HSE06 hybrid DFT run on zinc blende beryllium selenide (F4̄3m), temperature: 300 finished: lattice thermal conductivity along c at 300 K by the Boltzmann equation in HSE06 = 109.42 W/(m K)